First-principles data

Task: estimate the SOGGA11 result for Co2AgNi [P4/mmm].
Answer: unit cell volume (Z = 1) 53.17 Å³ and volume per atom 13.29 Å³